DFT results

Au$_4$AgGa (Cmmm, orthorhombic) by HSE12 (remark: doubtful: it relaxed to a cell whose proportions differ from the given one's by over 8%) -> DOS within ~0.2 eV of E$_F$ 0.251 states/eV per atom
Zr$_4$V$_2$C$_3$ (P31m, trigonal) by HSE06 -> DOS within ~0.2 eV of E$_F$ 0.756 states/eV per atom
VNbCSn (P-3m1) by HSE06 -> DOS within ~0.2 eV of E$_F$ 0.409 states/eV per atom
YZr$_2$Cu (P4mm, tetragonal) by LDA -> DOS within ~0.2 eV of E$_F$ 0.950 states/eV per atom, ⟨v$_F$⟩ 2.776 10⁵ m/s
AgSnSb (P3m1, trigonal), +1% (0001) biaxial strain, out-of-plane dimension fixed by vdW-DF-C09 (remark: doubtful: it relaxed to a cell whose proportions differ from the given one's by over 8%) -> DOS within ~0.2 eV of E$_F$ 0.512 states/eV per atom, ⟨v$_F$⟩ 8.842 10⁵ m/s, energy relative to the unstrained structure 2.271 meV per atom, average in-plane normal stress (+ tensile, − compressive) 1.315 GPa
Ge$_3$S$_2$Te$_4$ (P3m1, trigonal), at the lattice parameters of Hf$_3$S$_2$Te$_4$ by vdW-DF-cx -> DOS within ~0.2 eV of E$_F$ 0.602 states/eV per atom
Zr$_6$CSb (R$\bar{3}$, rhombohedral) by r²SCAN -> DOS within ~0.2 eV of E$_F$ 0.520 states/eV per atom, G$_H$ 56.03 GPa, Young's modulus (Voigt–Reuss–Hill average) 144.0 GPa, elastic constant C$_{11}$ 188.9 GPa, elastic constant C$_{12}$ 66.77 GPa, elastic constant C$_{13}$ 74.27 GPa
hexagonal Pd$_2$Ge (P$\bar{6}$2m, hexagonal), shear strain of +3.6% between the [0001] and [11$\bar{2}$0] directions by HSE06 -> DOS within ~0.2 eV of E$_F$ 0.188 states/eV per atom, energy relative to the unstrained structure 5.471 meV per atom, shear stress 3.250 GPa
BaGa$_2$Al$_4$ (Cmmm, orthorhombic), (100) surface plane, 9.0 Å thin film by vdW-DF2 (remark: doubtful) -> DOS within ~0.2 eV of E$_F$ 0.400 states/eV per atom
VTaC2 (R-3m), on the lattice of HfTaC2 by HSE06 -> DOS within ~0.2 eV of E$_F$ 0.351 states/eV per atom, ⟨v$_F$⟩ 5.485 10⁵ m/s
CaMgPd$_2$Si$_2$ (P$\bar{3}$m1, trigonal) by HSE06 -> DOS within ~0.2 eV of E$_F$ 0.316 states/eV per atom
Ti6Ga2P (P-62m) by MGGAC -> DOS within ~0.2 eV of E$_F$ 0.725 states/eV per atom
B2 CoFe (Pm$\bar{3}$m, cubic), -1% (111) biaxial strain by HSE06 -> DOS within ~0.2 eV of E$_F$ 0.132 states/eV per atom, near-E$_F$ spin polarization 71.42 %, max. atomic spin moment m$_s$ 3.326 μ_B, energy relative to the unstrained structure 2.859 meV per atom, average in-plane normal stress (+ tensile, − compressive) -4.089 GPa; vs experimental value: unstrained CoFe (CuZn type, Pm-3m): ordered moment = 3 μB (for Fe, ordered state)
HfTiMoPd (F-43m), on the lattice of HfTiMoCu by r2SCAN+rVV10 -> DOS within ~0.2 eV of E$_F$ 0.389 states/eV per atom, ⟨v$_F$⟩ 4.122 10⁵ m/s
BaPdLiGa (R3m, rhombohedral) by r²SCAN -> DOS within ~0.2 eV of E$_F$ 0.722 states/eV per atom, ⟨v$_F$⟩ 3.590 10⁵ m/s, G$_H$ 12.64 GPa, Young's modulus (Voigt–Reuss–Hill average) 34.46 GPa, elastic constant C$_{11}$ 82.09 GPa, elastic constant C$_{12}$ 46.51 GPa
Zr$_3$Au (P4/mmm, tetragonal) by r²SCAN -> DOS within ~0.2 eV of E$_F$ 0.729 states/eV per atom, ⟨v$_F$⟩ 2.989 10⁵ m/s, directionally averaged bare plasma frequency 3.242 eV, Drude plasma frequency for light polarized in the basal plane 3.462 eV, free-carrier plasma energy in the c direction 2.749 eV, ⟨ρλ⟩ (orientational average) 19.69 10⁻¹⁶ Ω m²